Computed values

CsPbBr₂Cl (space group Cmc2₁, orthorhombic) by PBEsol => unit cell volume (20 atoms) 712.3 Å³
CuAl₅ intermetallic (space group P2/m, monoclinic) by PET-OMat-S (machine-learned potential) => unit cell volume 92.58 Å³, number of formula units Z 1